Computed values

Q: What does DFT (r2SCAN) give for the Ba<sub>2</sub>CePtO<sub>6</sub> (111) surface (space group Fm-3m, cubic) (terminated by a half layer of Pt over BaO<sub>3</sub>)?
A: The depth of empty surface states below the conduction band minimum is 0.76 eV and the scalar surface stress ½ Tr f (positive if tensile) is -1.3 N/m.

Task: estimate the DFT (r2SCAN) result for Ge substituting for Te in HgTe (space group F-43m) (1 in 27) (remark: doubtful).
Answer: total spin moment per cell 0.498 μB and largest single-site spin moment (m<sub>max</sub>) 0.058 μB

Q: What does r2SCAN+rVV10 give for BaPdPtSb2 (space group I4/mmm)?
A: The ρλ along the worst axis is 51.2 ×10⁻¹⁶ Ω m².

Task: estimate the DFT (r2SCAN) result for V<sub>5</sub>B<sub>2</sub>As (space group I4/mcm, tetragonal).
Answer: first-neighbor distance r(B–B) 1.89 Å, V–B nearest-neighbor distance 2.22 Å and V–As nearest-neighbor distance 2.47 Å